Simulation summary

compound, space group, method, vibrational entropy (50 K) [J/(mol K)], vibrational entropy (100 K) [J/(mol K)], vibrational entropy (200 K) [J/(mol K)], vibrational entropy (298 K) [J/(mol K)], vibrational entropy (600 K) [J/(mol K)], vibrational entropy (1000 K) [J/(mol K)], experiment
WCoLaNaO6, No. 4, r2SCAN+U, 16, 60, 151, 224, 377, 499, -
MnGdGe2O7, No. 67, r2SCAN+U, 11, 46, 126, 198, 359, 491, -
AgSn4P6O24, No. 2, r2SCAN meta-GGA, 49, 164, 399, 602, 1071, 1474, -
NaLaC2O6, No. 26, r2SCAN meta-GGA, 13, 52, 129, 188, 317, 430, -
IrZnF6, No. 148, r2SCAN meta-GGA, 18.4, 58.4, 137.6, 199.2, 325.6, 424.8, -
Ru2Ca2O7, No. 46, r2SCAN meta-GGA, 13, 52, 141, 218, 384, 518, -
Au3SrGe, No. 129, r2SCAN meta-GGA, 64.5, 127.5, 205.5, 254.0, 340.0, 403.5, -
NiMgTb, No. 63, r2SCAN meta-GGA, 14.1, 42.9, 86.1, 114.3, 165.6, 203.4, -
Fe12CoGe3, Pm-3m, r2SCAN meta-GGA, 34, 133, 328, 469, 736, 938, -
RuBi2AgO8, No. 65, r2SCAN meta-GGA, 24, 78, 187, 277, 464, 612, -
1T-platinum ditelluride (PtTe2), -, r2SCAN+rVV10, 17.1, 48.3, 93.0, 121.5, 172.8, 210.9, standard entropy = 28.92 cal/(mol K) (298 K)
Sm3(BO3)S3, P-1, r2SCAN meta-GGA, 22, 74, 172, 246, 396, 517, -
RbSn4S8, C2/m, r2SCAN+rVV10, 58, 153, 317, 433, 650, 814, -
AgGe2As3, Cc, r2SCAN meta-GGA, 32.4, 82.8, 163.8, 218.4, 319.8, 395.4, -
Al5AuS8, No. 216, r2SCAN meta-GGA, 29, 91, 230, 342, 566, 741, -
Ru2CaGe2, No. 139, r2SCAN meta-GGA, 11.5, 46.0, 109.5, 154.0, 238.0, 301.0, -
Zn2CaP2, No. 164, r2SCAN meta-GGA, 11.5, 44.5, 105.5, 149.0, 232.5, 295.5, -
(VO)2F4·3H2O, C2/c, r2SCAN+U+rVV10, 17, 63, 168, 257, 459, 634, -
KSrBe2(BO3)2F, P63/m, r2SCAN meta-GGA, 16, 57, 142, 214, 382, 532, -
KMgN2H3, No. 62, r2SCAN meta-GGA, 11.2, 35.0, 82.6, 122.5, 209.3, 281.4, -
LiInSi2O6, C2/c, r2SCAN meta-GGA, 7, 32, 94, 152, 288, 404, -
NbSr3Ba3O8, No. 166, r2SCAN meta-GGA, 54, 150, 320, 444, 688, 876, -
Cu2BiLaO2S2, No. 99, r2SCAN meta-GGA, 39.2, 100.8, 197.6, 266.4, 398.4, 498.4, -
type-a potassium copper fluoride (KCuF3), -, r2SCAN meta-GGA, 12.0, 44.0, 102.0, 144.0, 226.0, 288.5, -
MoNb9O25, No. 5, r2SCAN+U, 38, 158, 438, 676, 1194, 1617, -
NbCa2O3N, No. 36, r2SCAN meta-GGA, 5.6, 28.0, 84.0, 133.0, 238.7, 324.1, -
Gd(OH)2Cl, P21/m, r2SCAN meta-GGA, 9.6, 32.4, 77.4, 114.0, 193.2, 258.6, -
Pb3InZr5, No. 193, r2SCAN meta-GGA, 46.8, 137.7, 270.0, 355.5, 509.4, 622.8, -
ordered GeTe0.75Se0.25, No. 160, r2SCAN+rVV10, 14.2, 37.4, 68.2, 87.2, 121.6, 147.0, -
MgAl2S4, R-3m, r2SCAN+rVV10, 9.1, 38.5, 106.4, 161.0, 273.0, 359.8, -
W2HoLiO8, No. 13, r2SCAN meta-GGA, 24, 70, 163, 244, 419, 563, -
RhCuGeS4, No. 74, r2SCAN meta-GGA, 10.5, 44.1, 117.6, 175.0, 289.1, 375.9, -